DFT results

Q: What does HSE06 give for cubic Hf₄Rh₄Sb₃As (P-43m, no. 215)?
A: The computed smallest direct gap is 1.581 eV and the hole mass (harmonic mean over directions) is 0.313 m_e.